DFT results

We ran r2SCAN+rVV10 on rhombohedral As (0001)/rhombohedral Ni3Se2 (11-20) and found that its shortest distance across is 2.23 Å and its contact potential is 0.124 eV.

We ran r2SCAN+rVV10 on R3m NiS(10-11) on Pcca BiGaO3(010) and found that its shortest distance across is 2.64 Å.

When Fm-3m Au(111) on Fm-3m K2Pt(111) is calculated with r2SCAN+rVV10, the shortest distance across is 2.69 Å and the interface dipole is 3.21 eV.

We ran r2SCAN+rVV10 on 3C-Ag (100)/monoclinic Bi2O3 (010) and found that its shortest distance across is 2.29 Å and its interface dipole is 0.72 eV.

We ran r2SCAN+rVV10 on face-centered cubic Al (100)/monoclinic ZrO2 (110), lattice match 2 and found that its shortest distance across is 1.81 Å and its interface dipole is 1.68 eV.

We ran r2SCAN+rVV10 on orthorhombic ScGe (010)/tetragonal ZnSnP2 (110) and found that its shortest distance across is 2.56 Å and its interface dipole is -1.98 eV.

When tetragonal Pd4S (100)/cubic Cu3NbSe4 (110) is calculated with r2SCAN+rVV10, the shortest distance across is 2.38 Å and the interface dipole is -0.73 eV.

When P63/mmc Tc(10-10) on P3121 BiPO4(0001) is calculated with r2SCAN+rVV10, the shortest distance across is 2.03 Å and the interface dipole is -0.0369 eV.

We ran r2SCAN+rVV10 on bct In (101)/cubic HgF2 (111) and found that its shortest distance across is 2.18 Å and its interface dipole is -2.06 eV.

We ran r2SCAN+rVV10 on tetragonal MoO2 (001)/cubic PbS (100), lattice match 2 and found that its shortest distance across is 2.36 Å and its interface dipole is 0.229 eV.

We ran r2SCAN+rVV10 on CuAu-I-type MnPt (001)/orthorhombic AgCuS (010) and found that its shortest distance across is 2.42 Å and its interface dipole is -0.47 eV.

We ran r2SCAN+rVV10 on I4/mmm MoSi2(101) on P-3m1 CaMg2Bi2(0001) and found that its shortest distance across is 2.78 Å.

When hexagonal Nb2AlC (0001)/stannite-type Ag2ZnSnS4 (001) is calculated with r2SCAN+rVV10, the shortest distance across is 2.43 Å and the interface dipole is 0.45 eV.

We ran r2SCAN+rVV10 on face-centered cubic Al (111)/cubic PbSe (111), lattice match 3 and found that its shortest distance across is 2.92 Å and its interface dipole is 0.147 eV.

We ran r2SCAN+rVV10 on B3 AlSb (110)/SiO2 (100) (I-42d) and found that its shortest distance across is 1.72 Å.

When cubic RhSi (100)/sillenite-type Bi12SiO20 (100) is calculated with r2SCAN+rVV10, the shortest distance across is 1.73 Å and the interface dipole is 0.43 eV.

We ran r2SCAN+rVV10 on Im-3m Ta(110) on P-62m TaN(11-20) and found that its shortest distance across is 2.03 Å.

We ran r2SCAN+rVV10 on tetragonal ZnSiAs2 (100)/cubic GaP (100), lattice match 2 and found that its shortest distance across is 2.30 Å and its interface dipole is -0.40 eV.

When hexagonal AlB2 (0001)/rhombohedral Cs2O (0001) is calculated with r2SCAN+rVV10, the shortest distance across is 3.33 Å and the interface dipole is 3.88 eV.

When W5Si3-type V5Si3 (110)/cubic Li2Se (110) is calculated with r2SCAN+rVV10, the shortest distance across is 2.49 Å and the interface dipole is 1.33 eV.

We ran r2SCAN+rVV10 on cubic ScAs (100)/tetragonal TaP (001) and found that its shortest distance across is 2.55 Å and its contact potential is -0.205 eV.

When cubic TaIr3 (110)/rhombohedral B6P (01-12) is calculated with r2SCAN+rVV10, the shortest distance across is 2.01 Å and the interface dipole is -0.06 eV.

When Fm-3m Rh(100) on Cmcm Ta3N5(110) is calculated with r2SCAN+rVV10, the shortest distance across is 1.94 Å and the interface dipole is 0.46 eV.

We ran r2SCAN+rVV10 on orthorhombic PdF4 (010)/tetragonal Si3Ge (210) [diamond structure (310)] and found that its shortest distance across is 1.58 Å.